PET-MAD-S 1.6 (machine-learned potential) run on Rb2ZrClI3Br2 (Cm) (remark: doubtful: the cell and its end members may not have kept one structure) finished: alloy formation enthalpy from the I4mm parent compounds Rb2ZrClBr5 and Rb2ZrClI5 = -8.688 meV atom⁻¹